Simulation summary

MgMn3CoNi3 [No. 129] / DFT-r2SCAN / E_f -0.2 eV/atom
TiO2(101) (I41/amd) on cubic ZnS(110) / r2SCAN+rVV10 with HSE06 band edges / valence band offset of the film with respect to the substrate -2.12 eV / conduction band offset of the film with respect to the substrate -1.93 eV
NaGaTe2 [No. 166], constrained to the NaScTe2 lattice / DFT-PBEsol / reflectance R at λ = 589 nm 38.71 % / index of refraction n for 589 nm light 3.746 / optical constant k at λ = 589 nm 1.387 / index of refraction n for 193 nm light 1.016 / optical constant k at λ = 193 nm 2.050
LaAuSi2 [No. 166] / DFT-PBEsol / lowest zone-center optical phonon frequency (negative if imaginary) 97.90 1/cm / basal-plane resistivity due to electron-phonon scattering at 300 K 41.14 uOhm cm / phonon-limited resistivity along the c axis at 300 K 47.60 uOhm cm / λ_e-ph 0.283 / mean free path l_e of conduction electrons at 300 K 11.18 nm
Cs2Ni(CN)4 [I4/mcm], (001) surface, no spin / DFT-r2SCAN / surface energy per unit area 0.1 J/m^2
CsKLiBi [No. 160] / DFT-PBEsol / arithmetic mean of the Voigt and Reuss shear moduli 4.85 GPa / Hill-averaged Young's modulus 11.97 GPa / elastic stiffness c11 24.97 GPa / elastic stiffness c12 6.32 GPa / elastic stiffness c13 4.29 GPa / elastic stiffness c33 5.73 GPa
GaAl4P5 [Imm2], Ga vacancy / DFT-HSE06 / ε(−2/−3) − E_v 1.76 eV / E_c − ε(−2/−3) 0.51 eV
Li2SrPbSb2 [No. 164] / r2SCAN+rVV10 / nearest-neighbour Li–Sb distance 2.87 Å / nearest-neighbour Li–Pb distance 3.06 Å / nearest-neighbour Sr–Sb distance 3.43 Å